DFT results

TmNiBi [F-43m]
functional: DFT-r2SCAN
rms displacement along one axis at 298 K (Tm): 0.074 Å
rms displacement along one axis at 298 K (Ni): 0.082 Å
rms displacement along one axis at 298 K (Bi): 0.071 Å

As<sub>8</sub>Ga<sub>7</sub>In [F-43m, #216]
functional: DFT-r2SCAN
rms displacement along one axis at 298 K (In): 0.099 Å
rms displacement along one axis at 298 K (Ga): 0.094 Å
rms displacement along one axis at 298 K (As): 0.087 Å